Computed values

EuSbO4 (P21/c); r2SCAN (remark: the magnetic order is undecided); saturation magnetization: 0.90 T; energy of the lowest non-ferromagnetic order relative to the ferromagnetic state: 0.0 meV per magnetic atom
hexagonal Zr5Pb3 (P63/mcm, #193), (11-20) facet; r2SCAN; γ_surf: 1.42 J/m2
cubic Hf3N4 (I-43d), Co substituting for Hf, 1 in 12; PBEsol (remark: doubtful: the result may have an error that comes from the set-up or the analysis); ⟨d⟩ from the doped site to its 8 NNs: 2.244 Å
orthorhombic Ca2LaRh2 (Immm, #71); r2SCAN; E_f: -0.50 eV per atom
antifluorite Na2Se (Fm-3m, #225), selenium monovacancy (V(Se)); r2SCAN+rVV10 with HSE06 band edges (remark: further charges may be stable); E(2+/+) - E_VBM: 1.25 eV; E_CBM - E(2+/+): 1.79 eV; E(+/0) - E_VBM: 2.32 eV; E_CBM - E(+/0): 0.73 eV
RhAsSe (Pca21); r2SCAN shifted to the HSE06 gap; RI at 589 nm (along a): 5.47; refractive index along the b axis at 589 nm: 5.58; real part of the refractive index for E ∥ c at 589 nm: 5.58
In2TeSe2 (C2/m), electrons; r2SCAN+SOC (remark: The undoped crystal's own electrons and holes change the coefficient by 10 μV/K or more up to 10¹⁹ per cm³ at 900 K, and the second set's often at heavier doping and lower temperature too. Those values hang on the gap, and on giving electrons and holes the same relaxation time. r2SCAN usually makes a gap too narrow. HSE06 gives these bands a gap of 0.91 eV); (PF/τ)_max (300 K, abs(S) ≥ 100 μV/K): 11 ×10¹⁰ W/(m K² s)
rhombohedral LuSF (R-3m, #166); r2SCAN; bulk modulus: 90 GPa
orthorhombic Y6Au5 (Immm, #71); r2SCAN; mean Y Bader volume: 17.1 Å³; mean Au Bader volume: 33.9 Å³
hexagonal Hf2NbB6 (P6/mmm, #191); r2SCAN; n(Hf 5d) per atom summed over filled states: 3.0; barycentre of the filled part of the Hf 5d band referenced to the Fermi energy: -4.70 eV; n(Nb 4d) per atom summed over filled states: 4.0; barycentre of the filled part of the Nb 4d band referenced to the Fermi energy: -4.34 eV; n(B 2p) per atom summed over filled states: 2.5; barycentre of the filled part of the B 2p band referenced to the Fermi energy: -5.80 eV
tetragonal BaAcCrO4 (I4mm, #107); r2SCAN+U; calculated band gap Eg: 2.75 eV
triclinic Ac4Co3FeO12 (P-1, #2); r2SCAN+U; Nv at 300 K: 2.3e+19 cm⁻³; valence-band separation Ev1 − Ev2 within the VBM spin channel: 0.03 eV; energy separation between the spin-up and spin-down valence-band maxima: 0.28 eV
CsCuZrSe3 (Cmcm), holes; HSE06+SOC; highest power factor normalised by the relaxation time at 300 K: 5.6 ×10¹⁰ W/(m K² s); highest power factor normalised by the relaxation time at 600 K: 12 ×10¹⁰ W/(m K² s); highest power factor normalised by the relaxation time at 900 K: 20 ×10¹⁰ W/(m K² s)
ScGa3N4 (Cm), neutral N vacancy, site 2a at 0.56 0 0.24, N-rich; r2SCAN; unrelaxed formation energy E_f: 3.76 eV; change in net magnetisation: 1 μ_B
orthorhombic RbClO4 (Pnma, #62); r2SCAN; calculated band gap Eg: 6.65 eV
Au2ZrAl (Fm-3m); r2SCAN; E_f: -0.58 eV per atom